Li7Ir2 (P-3m1) by DFT-r2SCAN → volume of the conventional unit cell 119.9 Å³, number of atoms in the cell 9
Ba2TiSnO6 (P4/mmm) by DFT-PBE → unit-cell volume (10 atoms) 138.0 Å³